{"formula": "GeNb2Te4", "sg": "P21/c", "xc": "r2SCAN+rVV10", "cell volume V (28 atoms) [Å³]": 740.0}
{"formula": "monoclinic SbPTe3", "sg": "No. 12", "xc": "rev-vdW-DF2", "cell volume V (Z = 4) [Å³]": 599.5}